Computed values

According to r²SCAN+rVV10, HgWO4 (C2/c) has a density of 9.31 g/cm³, an energy above competing phases of -35 meV/atom and a cohesive energy of 5.16 eV/atom. In experiments on it, the density is 9.212 g/cm³ (monoclinic).

At the GGA-PBE level, Gd2ScB6 (P6/mmm) shows a density of 6.76 g/cm³, a cohesive energy of 6.03 eV/atom and a states at Fermi level of 0.41 per eV per atom.

According to r²SCAN, MgMn2Ga4 (P4/mbm) has a density of 6.10 g/cm³, an energy above competing phases of 119 meV/atom, a cohesive energy of 2.87 eV/atom and a states at Fermi level of 0.51 per eV per atom.

At the vdW-DF-cx level, Tl2SbF5 (P4mm) shows a density of 5.34 g/cm³ and an energy above competing phases of 82 meV/atom.

According to r²SCAN, ScTi10As12 (P3m1) has a density of 5.70 g/cm³, an energy above competing phases of 40 meV/atom, a cohesive energy of 4.73 eV/atom and a states at Fermi level of 0.60 per eV per atom.

According to r²SCAN+U, Rb2Co2O5 (Cmc2_1) has a density of 3.91 g/cm³.

At the r²SCAN level, Ni2BeZn (P4/mmm) shows a density of 7.87 g/cm³, an energy above competing phases of 11 meV/atom, a cohesive energy of 3.99 eV/atom and a states at Fermi level of 0.26 per eV per atom.

According to r²SCAN, Ta2WCP (Cmcm) has a density of 14.45 g/cm³, an energy above competing phases of 167 meV/atom, a cohesive energy of 7.50 eV/atom and a states at Fermi level of 0.53 per eV per atom.

According to GGA-PBE, Sr3Fe4O8Cl2 (R-3) has a density of 3.80 g/cm³, an energy above competing phases of -30 meV/atom and a cohesive energy of 5.03 eV/atom.

At the r²SCAN level, Ca2PdBe3 (P6_3/mmc) shows a density of 3.51 g/cm³, an energy above competing phases of 226 meV/atom, a cohesive energy of 3.38 eV/atom and a states at Fermi level of 0.45 per eV per atom.

At the r²SCAN level, Sc2TiCrC4 (Immm) shows a density of 4.54 g/cm³, a cohesive energy of 6.36 eV/atom and a states at Fermi level of 0.28 per eV per atom.

According to r²SCAN, ScRh2In (Fm-3m) has a density of 9.30 g/cm³, a cohesive energy of 5.25 eV/atom and a states at Fermi level of 0.16 per eV per atom.

At the PBE+D3 level, LaZrTaO6 (P312) shows a density of 6.51 g/cm³.

At the GGA-PBEsol level, Zr2Ga (P6_3/mmc) shows a density of 7.22 g/cm³ and a states at Fermi level of 0.98 per eV per atom.

According to r²SCAN, Zn2SnS3 (Pnma) has a density of 4.39 g/cm³ and a cohesive energy of 3.30 eV/atom.

According to r²SCAN, MgMnS2 (Pbcn) has a density of 3.40 g/cm³, an energy above competing phases of 49 meV/atom and a cohesive energy of 4.06 eV/atom.

According to vdW-DF-cx, BaHF (Pnma) has a density of 4.76 g/cm³ and an energy above competing phases of 5 meV/atom.

At the r²SCAN+U level, Ba2BiCoO6 (C2) shows a density of 7.06 g/cm³ and an energy above competing phases of 70 meV/atom.

According to rev-vdW-DF2, BAs (Fmm2) has a density of 3.736 g/cm³, a mean distance to the nearest neighbour of 1.957 Å, a lattice constant a of 3.396 Å, a lattice constant c of 5.865 Å and a mean distance from the As site to its 3 nearest neighbours of 1.958 Å. Experiment gives BAs (zincblende, F-43m) a density of 5.22 g/cm³ (300 K).

According to r²SCAN, BeF2 (P6_1) has a density of 2.00 g/cm³, an energy above competing phases of 10 meV/atom and a cohesive energy of 5.35 eV/atom. When BeF2 (amorphous, vitreous) is measured, the density is 2 g/cm³. When BeF2 (phase not stated) is measured, the cohesive energy is 1502 kJ/mol (atomization energy of the solid).

According to r²SCAN, Mn3FeN (Pm-3m) has a density of 6.50 g/cm³, a cohesive energy of 4.08 eV/atom and a states at Fermi level of 0.339 per eV per atom.

According to r²SCAN, Rb2SiF6 (P-3m1) (no spin) has a density of 3.87 g/cm³ and a cohesive energy of 4.68 eV/atom. When Rb2SiF6 (Fm-3m) is measured, the density is 3.332 g/cm³.

At the r²SCAN level, TiMo2C3 (P-3m1) shows a density of 7.46 g/cm³, an energy above competing phases of 146 meV/atom, a cohesive energy of 6.75 eV/atom and a states at Fermi level of 0.54 per eV per atom.

According to r²SCAN, cubic double perovskite Sr2CrNbO6 has a density of 5.65 g/cm³, an energy above competing phases of -66 meV/atom and a cohesive energy of 6.14 eV/atom.